Calculated properties

We ran HSE06 on a Zn interstitial defect in bixbyite Dy2O3 (remark: 4f levels left out) and found that its ε(2+/0) − Ev is 4.31 eV, its Ec − ε(2+/0) is 1.17 eV, its ε(0/-) − Ev is 4.89 eV, its Ec − ε(0/-) is 0.60 eV, its ε(-/2-) − Ev is 5.26 eV and its Ec − ε(-/2-) is 0.22 eV.
We ran r²SCAN on Rh2O3 (space group Pbcn) and found that its optical permittivity ε_opt is 14.8, its ε_ion is 2.06, its optical refractive index is 3.85, its birefringence δ is 0.416, its reflectivity below the band gap is 0.345 and its clamped-ion polarisability is 9.95 Å³ per formula unit.